Computed values

## HfWN in Cm
PET-MAD-S 1.6 (machine-learned potential) results
unit cell volume (Z = 6): 241.5 Å³

## HfTiMo2 in P2/m
BLYP results
unit cell volume: 71.30 Å³
number of formula units Z: 1

## BiSbTe3 in R3m
r2SCAN+D3(BJ) results
unit cell volume (hexagonal axes, 15 atoms): 507.6 Å³
volume per atom: 33.84 Å³

## ordered Cd₀.₅Hg₀.₅Se in P4̄m2
PBEsol results
unit cell volume: 114.4 Å³
number of atoms in the cell: 4

## NiCr₂O₄ in Imma
r2SCAN+U results
unit cell volume: 288.7 Å³
number of atoms in the cell: 28

## HfSiC2 in P63mc
PBEsol results
unit cell volume: 103.5 Å³
number of atoms in the cell: 8

## Mg₂RhSi in P6₃/mmc
PET-OMAD-S (machine-learned potential) results
unit cell volume (Z = 2): 131.4 Å³

## In₂Ga₂AlP₅ in I4̄m2
r2SCAN results
unit cell volume: 446.9 Å³
number of formula units Z: 2

## BaCuGaP₂ in Cccm
r2SCAN results
unit cell volume (20 atoms): 413.0 Å³
volume per atom: 20.65 Å³

## TiCr₂ in Fd3̄m
PBEsol results
unit cell volume: 310.8 Å³
number of atoms in the cell: 24

## HfCuGe₂ in P4/nmm
PET-OMat-S (machine-learned potential) results
unit cell volume (8 atoms): 131.5 Å³
volume per atom: 16.44 Å³

## ordered LiZnAs₀.₅P₀.₅ in Cm
MACE-MPA-0+D3(BJ) (machine-learned potential) results
unit cell volume (24 atoms): 370.7 Å³